DFT results

According to r2SCAN+U, Co2FeV3(PO4)6 in P1 has an effective electron mass at 8° to the [10−1] direction of 16 m_0 and a m_e* at 23° from the (010) plane normal of 22 m_0. According to r2SCAN with HSE06 band edges, Cl replacing O (ClO) in orthorhombic Ca2PdO4 in Pbam (site 4g at 0.21 0.05 0) has a number of unpaired electrons in the +1 charge state of 0.00, a number of unpaired electrons in the 0 charge state of 1 and a number of unpaired electrons in the -1 charge state of 0.00. According to DFT-r2SCAN, orthorhombic Ca2NiIrZn in Imm2 has a calculated E_gap with SO coupling of 0.00 eV. According to r2SCAN+rVV10, orthorhombic Y3BiSb2 in Immm has an imaginary dielectric function ε_2 (interband only) at 0.5 eV of 3.2, an imaginary dielectric function ε_2 (interband only) at 0.75 eV of 0.74, an imaginary dielectric function ε_2 (interband only) at 1 eV of 8.1, an imaginary dielectric function ε_2 (interband only) at 1.25 eV of 15, an imaginary dielectric function ε_2 (interband only) at 1.5 eV of 14 and an imaginary dielectric function ε_2 (interband only) at 2 eV of 12. At the DFT-r2SCAN level, hexagonal Sr2Pd3Zn6 in P-62m shows an elastic constant C11 of 96.3 GPa, an elastic constant C12 of 51.3 GPa, an elastic constant C13 of 47.2 GPa, an elastic constant C33 of 79.9 GPa and an elastic constant C44 of 20.4 GPa. According to r2SCAN+rVV10, the (10-17) face of rhombohedral Sm2Ga2Te in R-3m has a γ_surf of 1.2 J/m^2. At the DFT-r2SCAN level, tetragonal Ti8MnPd3 in P4/mmm shows a mean Bader charge on titanium atoms of 0.75 e, a mean Bader charge on manganese atoms of -1.13 e and a mean Bader charge on palladium atoms of -1.50 e. According to DFT-r2SCAN, orthorhombic AgInHfS3 in Cmcm has a bulk/shear modulus ratio of 2.09, a compressional wave velocity of 3.83 km s⁻¹, a shear-wave speed c_s of 2.07 km s⁻¹, a Debye velocity of 2.31 km s⁻¹, a Debye temperature (Θ_D) of 241 K and a minimum lattice thermal conductivity of 0.54 W/(m·K). At the DFT-r2SCAN level, monoclinic TlYTe2O8 in C2/c shows an energy above the ground-state hull of 3 meV per atom, an energy of cohesion of 4.46 eV atom⁻¹, a calculated density of 7.02 g cm⁻³ and a formation energy per atom including spin-orbit coupling of -1.644 eV atom⁻¹. According to DFT-PBEsol, hexagonal CrV3C2N2 in P-6m2 has an a-axis lattice constant of 2.741 Å, a unit-cell edge length c of 10.57 Å, a calculated density of 6.200 g cm⁻³ and an average distance from each atom to its closest neighbor of 2.043 Å. At the r2SCAN+rVV10 level, monoclinic C6H16F4N2Si in P2_1 shows a zz component of the Si electric-field-gradient tensor in its principal axis system of -1.61 ×10²¹ V/m² and an asymmetry parameter of the electric field gradient at Si of 0.25. According to r2SCAN+rVV10, orthorhombic SrYAgTe2S in Cmcm has an energy above the ground-state hull of 55 meV per atom, an energy of cohesion of 4.49 eV atom⁻¹, a calculated density of 5.75 g cm⁻³ and a formation energy per atom including spin-orbit coupling of -1.560 eV atom⁻¹. According to DFT-r2SCAN, monoclinic Ta7Nb11Te24 in Pm has a root mean square Fermi velocity of 2.52 10⁵ m/s, a Drude plasma frequency for E ∥ a of 0.47 eV, a Drude plasma frequency for E ∥ b of 2.94 eV, a Drude plasma frequency for E ∥ c of 0.45 eV and a r2SCAN plasma frequency anisotropy ω_p,max/ω_p,mid of 6.2. According to DFT-HSE06, a vacant Mg site (Va_Mg) in columbite-type MgV2O6 has a (+4/+3) level relative to the valence band maximum of 0.68 eV, a (+4/+3) level's depth below the conduction band minimum of 2.89 eV, a (+3/+2) level relative to the valence band maximum of 0.86 eV, a (+3/+2) level's depth below the conduction band minimum of 2.70 eV, a (+2/−2) level relative to the valence band maximum of 1.37 eV and a (+2/−2) level's depth below the conduction band minimum of 2.19 eV. At the DFT-r2SCAN level, LaMg2Zn2In2 in R-3m (remark: metallic, and in good metals electrons carry most of the heat) shows a bulk/shear modulus ratio of 1.41, a compressional wave velocity of 4.42 km s⁻¹, a shear-wave speed c_s of 2.67 km s⁻¹, a Debye velocity of 2.95 km s⁻¹, a Debye temperature (Θ_D) of 307 K and a minimum lattice thermal conductivity of 0.66 W/(m·K). According to r2SCAN+rVV10, monoclinic Na3Mn2PaTe6 in C2/m has a VBM-referenced center of mass of the occupied Te 5s partial DOS of -10.53 eV, a 5p orbital population per Te atom (occupied states) of 4.8 and a VBM-referenced center of mass of the occupied Te 5p partial DOS of -2.12 eV.